DFT results

With PET-MAD-S 1.6 (machine-learned potential), we obtain for SnGeSi (C2, no. 5) a unit-cell volume (Z = 4) of 305.6 Å³.
Calculations on HfTa (P4/mmm, no. 123) with DFT-PBEsol yield a unit cell volume (2 atoms) of 39.23 Å³ and a volume per atom of 19.62 Å³.
With r²SCAN+rVV10, we obtain for Y4Ni3Bi8 (P-4m2) a volume of the conventional unit cell (Z = 1) of 376.1 Å³.
With DFT-HSE06, we obtain for elpasolite K2NaInF6 a volume of the unit cell of 640.8 Å³ and a number of formula units Z of 4.
Calculations on AuAgIn6 (R-3m, no. 166) with PET-OMat-S (machine-learned potential) yield a cell volume V (hexagonal axes) of 639.7 Å³ and a number of atoms in the cell of 24.
With DFT-r2SCAN, we obtain for Sc2HfAlC (P4/mmm, no. 123) a conventional cell volume of 89.39 Å³ and a number of atoms in the cell of 5.
Calculations on B2 RuAl (Pm-3m) with DFT-r2SCAN yield a unit cell volume of 26.67 Å³ and a number of formula units Z of 1.
With optB86b-vdW+U, we obtain for La4Ag2O (I4/mmm, no. 139) a volume of the unit cell (14 atoms) of 377.3 Å³.
Calculations on KMg4SbBi2 (P4/mmm, no. 123) with DFT-PBEsol yield a volume of the unit cell (8 atoms) of 245.6 Å³ and a volume per atom of 30.70 Å³.
With r²SCAN+rVV10, we obtain for Sn3WSe8 (P-3m1, no. 164) a unit cell volume (12 atoms) of 304.8 Å³ and a volume per atom of 25.40 Å³.
With DFT-r2SCAN, we obtain for Lu2ZnSe4 (Pnma) a conventional cell volume of 725.8 Å³ and a number of atoms in the cell of 28.
With DFT-PBEsol, we obtain for CaMg2Sb2 (P-3m1, no. 164) a unit cell volume (5 atoms) of 138.8 Å³.